Simulation summary

## SrCa₂TeO₆ (P2₁/c)
r2SCAN shifted to the HSE06 gap results
refractive index in the long-wavelength limit: 1.81
high-frequency dielectric constant: 3.28
refractive index at 589 nm: 1.83
long-wavelength refractive-index anisotropy: 0.022
optical anisotropy Δn (589 nm): 0.023
constringence: 49